Computed values

Q: What does HSE06 with independent particles, at long wavelengths give for In2MgCu2S5 [Cm]?
A: The long-wavelength birefringence in the independent-particle approximation with HSE06 bands is 0.045 and the long-wavelength refractive index (HSE06-IPA) is 2.36.